Crystal	Symmetry	Case	Theory	Remark	Formation energy for E_F in the middle of the band gap [eV]
C₆H₅K₂NaO₇	P1̄, no. 2	H vacancy defect, 2i site, fractional coordinates 0.28, 0.7, 0.89, in equilibrium with the competing phases the host would decompose into	r2SCAN+rVV10 with HSE06 band edges	further charges may be stable	1.57